First-principles data

r2SCAN with HSE06 band edges run on chalcopyrite zinc silicon phosphide, Al-on-Zn substitution, under the most favorable growth conditions for the defect finished: E_f(q = +1, EF = E_VBM) = -0.97 eV, E_f(q = 0, EF = E_VBM) = 0.98 eV
HSE06 run on RbNiBr3 (space group P63/mmc) finished: calculated smallest direct band-gap energy Eg,dir = 3.62 eV
HSE06 run on rutile titanium dioxide, Cl diffusing interstitially, q=+1 finished: E_mig along [0 0 1] = 0.95 eV
r²SCAN run on Ge2 Rh5 Sc2 Zr1 (space group #127) finished: Rh–Ge nearest-neighbor distance = 2.45 Å, Sc–Ge nearest-neighbor distance = 2.71 Å, Zr–Rh nearest-neighbor distance = 2.76 Å
HSE06 run on zinc-blende Si0.5Ge0.5, complex of a Ge vacancy and a B-on-Ge substitution, ordered alloy phase (remark: B_Ge–v_Ge(0) can rearrange into a lower defect) finished: total magnetization for charge state q = 0 = 1 Bohr magnetons
r2SCAN+U run on CrZrSnO6 (space group P42nm) finished: formation energy from the elements = -2.52 eV per atom
r2SCAN+rVV10 run on Ag1 Al1 Hg2 Se4 (space group #121) finished: volume per atom = 26.6 Å3/atom
v2-sregTM run on Y3Ru2In (space group P4/mmm) finished: density of states N(E) averaged over approximately EF ± 0.2 eV = 0.534 states/eV per atom
r²SCAN run on Ir2 Ni15 Y2 (space group #166) finished: absolute local spin moment on Ni including SOC = 0.62 Bohr magnetons, absolute local spin moment on Ir including SOC = 0.53 Bohr magnetons, spin contribution to the total magnetic moment with SOC = 9.04 μB per formula unit
r²SCAN run on Au1 Ga3 Sn4 Sr2 (space group #115) finished: imaginary part of the interband dielectric function at 0.5 eV = 44, imaginary part of the interband dielectric function at 0.75 eV = 30, imaginary part of the interband dielectric function at 1 eV = 17, imaginary part of the interband dielectric function at 1.25 eV = 16, imaginary part of the interband dielectric function at 1.5 eV = 22, imaginary part of the interband dielectric function at 2 eV = 27
r²SCAN run on Ga1 P2 Ta5 (space group #140) finished: stiffness coefficient c11 = 354 GPa, stiffness coefficient c12 = 150 GPa, stiffness coefficient c13 = 140 GPa, stiffness coefficient c33 = 389 GPa, stiffness coefficient c44 = 127 GPa, stiffness coefficient c66 = 124 GPa
r²SCAN run on Al1 Cr1 Mg1 S4 (space group #74) finished: calculated band-gap energy = 2.13 eV
r²SCAN run on Ir1 Ru2 V1 (space group #44) finished: magnetic polarization J = 0.051 T, electron spin polarisation at εF = 6 %
r2SCAN shifted to the HSE06 gap run on F12 Pd1 Rb2 Zn3 (space group #166) finished: ordinary index no at 589 nm (E ⊥ c) = 1.65, refractive index along the c axis at 589 nm = 1.68
r2SCAN+U+rVV10 shifted to the HSE06 gap run on Cl15 Mn1 Pa6 (space group #42) finished: calculated E_onset − Eg = 0.14 eV, threshold energy for direct absorption of 10 per micrometer = 0.94 eV, direct-transition absorption coefficient α(589 nm) = 9.4 per μm, theoretical maximum power conversion efficiency of a 0.5 μm thick solar cell from direct absorption = 23.5 %
HSE06 run on CsKCd2As2 (space group P4mm) finished: calculated band-gap energy = 0.83 eV
HSEsol run on CsB3H8 (cesium octahydrotriborate) (space group #63), C-on-B substitution (5-fold site), 1 out of 18 (remark: doubtful) finished: calculated widest band gap in the vicinity of the Fermi level = 2.614 eV
HSE06 run on Br1 H1 Pb1 Se1 (space group #12) finished: calculated band-gap energy = 2.35 eV
r²SCAN run on pyrochlore bismuth stannate (space group #227), under biaxial strain of +2% in the (110) plane, other dimensions fixed finished: ΔE vs. the undeformed cell = 12.19 meV atom⁻¹, average of the two in-plane principal stresses (tension taken as positive) = 7.282 GPa
r2SCAN+rVV10 run on As1 In1 S4 (space group #82), at a temperature of 300 K finished: cutoff frequency for 50% of the phonon heat transport in 100 nm grains = 41 cm⁻¹, cutoff frequency for 90% of the phonon heat transport in 100 nm grains = 73 cm⁻¹
r²SCAN run on Ag1 Al3 Au4 Y2 (space group #115) finished: yttrium electric field gradient (Vzz) = 3.55 ×10²¹ V/m², asymmetry parameter of the electric field gradient at Y = 0.04, silver electric field gradient (Vzz) = -1.72 ×10²¹ V/m², asymmetry parameter of the electric field gradient at Ag = 0.00
r²SCAN run on Hf2TlC MAX phase finished: resistivity × MFP, worst axis = 82.2 ×10⁻¹⁶ Ω m²
r2SCAN shifted to the HSE06 gap run on Pb1 Ra1 Sn1 (space group #156) finished: calculated E_onset − Eg = 0.10 eV, threshold energy for direct absorption of 10 per micrometer = 0.28 eV, direct-transition absorption coefficient α(589 nm) = 53 per μm, theoretical maximum power conversion efficiency of a 0.5 μm thick solar cell from direct absorption = 0.2 %
LDA run on MgYPdCu (space group F-43m) finished: density of states N(E) averaged over approximately EF ± 0.2 eV = 0.631 states/eV per atom, Fermi-surface average of vF = 5.851 10⁵ m/s